DFT results

formula & symmetry & method & result \\
\hline
Sr$_{4}$As$_{2}$N & I4/mmm, No. 139 & DFT (r2SCAN) & ⟨μ$_{spin}$(N)⟩ including induced moments 0.52 μ_B \\
Cr$_{3}$Mn & P4/mmm, No. 123 & DFT (r2SCAN) & ⟨μ$_{spin}$(Mn)⟩ including induced moments 3.61 μ_B \\
Ba3Eu2Si2N6 & C2/c & r²SCAN+U & ⟨μ$_{spin}$(Eu)⟩ including induced moments 6.98 μ_B \\
NaNiGaF6 & P42nm & r²SCAN+U & ⟨μ$_{spin}$(Ni)⟩ including induced moments 2 μ_B \\
Ni$_{4}$Al & I4/m, No. 87 & DFT (r2SCAN) & ⟨μ$_{spin}$(Ni)⟩ including induced moments 0.38 μ_B \\
AgMgCl4 & P21/c & r²SCAN+rVV10 & ⟨μ$_{spin}$(Ag)⟩ including induced moments 1 μ_B \\
Bi$_{2}$ScCrO$_{6}$ & P2$_{1}$/c, No. 14 & r²SCAN+U & ⟨μ$_{spin}$(Cr)⟩ including induced moments 3 μ_B \\
La$_{3}$FeInS$_{7}$ & P6$_{3}$, No. 173 & DFT (r2SCAN) & ⟨μ$_{spin}$(Fe)⟩ including induced moments 3.91 μ_B \\
Ag2Cr2AsS6 & C2/m & DFT (r2SCAN) & ⟨μ$_{spin}$(Cr)⟩ including induced moments 2.5 μ_B \\
La$_{8}$Co$_{3}$ & R-3, No. 148 & DFT (r2SCAN) & ⟨μ$_{spin}$(Co)⟩ including induced moments 0.23 μ_B \\
Ti3IrPtIn3 & P-6 & DFT (r2SCAN) & ⟨μ$_{spin}$(Ti)⟩ including induced moments 0.40 μ_B \\